Computed values

Within DFT (r2SCAN), In3AgLa (I4mm) is found to have a shear modulus of 29.3 GPa, a Young's modulus of 76.6 GPa, a Poisson ratio of 0.31, a density of 7.67 g/cm³, a hydrostatic bulk modulus of 65.3 GPa and a universal anisotropy index of 0.17. Cd2AlIn3O8 (R-3m) was studied in DFT (r2SCAN), where its static dielectric constant equals 10.5. Al4Cu2Ca (Pnma) was studied in DFT (r2SCAN), where its resistivity times mean free path along worst axis equals 31.7 ×10⁻¹⁶ Ω m². the Ni3W/a-HfO2 interface was studied in DFT (r2SCAN) (remark: a learned potential made the glass), where its work function of the parted electrode equals 4.429 eV and its unrelaxed work of separation equals 2.046 J/m². Within DFT (r2SCAN), NbGaPbO5 (C2/c) is found to have an energy above hull of 24 meV/atom, a cohesive energy of 5.55 eV/atom, a density of 6.73 g/cm³ and a formation energy with spin-orbit coupling of -2.224 eV/atom. C11H15N3O2 (C2/c) was studied in r2SCAN+rVV10, where its field gradient Vzz (O) equals -16.8 ×10²¹ V/m², its field gradient's asymmetry (O) equals 0.15, its quadrupole coupling size (O) equals 10.4 MHz and its highest NQR line (O) equals 3.10 MHz. Within r2SCAN+U, the (001) surface of Cs3MnO3 (P-1) (ending in O over Cs) (remark: The ionisation energy lies outside the usual range, so it may be wrong) is found to have a surface energy of 0.29 J/m². Within DFT (r2SCAN), Bi2CuPd5 (Pmma) is found to have a formation energy of -0.18 eV per atom.